Formula & Symmetry & System & Functional & Result \\
\hline
HgCd$_{2}$O$_{3}$ & R$\bar{3}$m & - & r²SCAN & in-plane electron effective mass m*$_{ab}$ 0.22 m_0; effective electron mass in the c direction 0.18 m_0 \\
YRh3Si2 & Imma & - & r²SCAN & K$_{0}$ 188 GPa \\
Co$_{2}$Ir$_{3}$Al$_{4}$ & Pmmm & parallel spins & v2-sregTM & magnetic moment per atom 0.47 μB/atom \\
NiPdSe$_{2}$ & Pnnm & - & PBEsol+DMFT & max. long-lived d moment (PM state) 0.151 μB; largest instantaneous d-electron local moment 1.052 μB; quasiparticle mass enhancement factor m*/m$_{b}$ 1.282 \\